tetragonal manganese tin selenide (MnSn4Se5) in #79 was studied in r2SCAN+rVV10, where its pressure derivative of the band gap equals -130 meV/GPa, its calculated band gap volume deformation potential equals 4.85 eV, its slope of ln(magnetic moment) vs. ln(volume) equals 0.08 and its modulus of hydrostatic compression equals 37.4 GPa.
Within r2SCAN+U, perovskite KNiF3 in Pm-3m is found to have a pressure derivative of the band gap of 13.4 meV/GPa, a calculated band gap volume deformation potential of -1.16 eV, a calculated dE_g^dir/d ln V of -1.25 eV, a slope of ln(magnetic moment) vs. ln(volume) of 0.06 and a modulus of hydrostatic compression of 86.0 GPa. In experiments on it, the bulk modulus is 83.41 GPa (perovskite, 298 K, isothermal, ultrasonic pulse).